Computed values

Q: What does r2SCAN+U+rVV10 give for K2NiPdCl6 (space group Fm-3m)?
A: The ρ_calc is 3.30 g cm⁻³ and the energy above the convex hull of competing phases is 57 meV atom⁻¹.

Q: What does PBE-D3 give for Mg-based ZIF bearing F at ring positions 2, 4 and 5?
A: The static relative permittivity is 1.87, the mass density (ρ) is 1.03 g cm⁻³ and the largest cavity diameter is 10.4 Å.

Q: What does PET-OMAD-S (machine-learned potential) give for cubic La₄Sb₃P (space group Pm-3m, no. 221)?
A: The cell volume per atom is 32.3 Å3/atom.

Task: estimate the r2SCAN+rVV10 result for orthorhombic ThCsBr₃ClF (space group Pnma, no. 62).
Answer: heat of formation -2.53 eV per atom

Q: What does DFT-r2SCAN give for orthorhombic CaSrF₄ (space group Pnma, no. 62)?
A: The magnetic moment is 0.00 μ_B/atom.

Task: estimate the DFT-HSE06 result for orthorhombic VK₂F₇ (space group Cmme, no. 67).
Answer: calculated band gap 3.58 eV

Q: What does r2SCAN+rVV10 give for triclinic ReNF₅ (space group P-1, no. 2)?
A: The cell volume per atom is 13.5 Å3/atom.

Task: estimate the a fit to the RPA's screening (on r2SCAN's bands) result for hexagonal La₂O₃ (space group P-3m1, no. 164).
Answer: inverse screening length μ 1.41 Å⁻¹